DFT results

crystal, space group, method, magnetization M [Bohr magnetons per atom]
orthorhombic Ca₇Cd₃N₂, #65, DFT (r2SCAN), 0.00
cubic ClF₆, #229, DFT (r2SCAN), 0.00